Crystal	Symmetry	Method	Remark	Result	experimental value
Fe₂TiO₄ (iron orthotitanate)	C2/c, No. 15	DFT-HSE06	-	maximum magnitude of the atomic-sphere moment μ(Fe) 3.41 μB	Fe2TiO4 (phase not stated): ordered moment 4.2 μB (for Fe, 4.2 K)
a-Hf₀.₈₄Nb₀.₁₆O₂.₀₈	-	r2SCAN+rVV10	a learned potential made the glass; this method failed its lab check; its conductivities tend to be low	κ at 300 K in the Allen-Feldman model 0.857 W m-1 K-1; thermal diffusivity coefficient at 300 K 0.339 mm²/s	-
FeCo₄	I4/m, No. 87	DFT-r2SCAN	-	real part ε_1 of the complex permittivity for 633 nm light -2.1; imaginary dielectric function ε_2(633 nm) 12	-
MnP₂O₇	P1̄, No. 2	r2SCAN+U	-	formation energy relative to the convex hull 9 meV atom⁻¹; density 3.14 g/cm³	-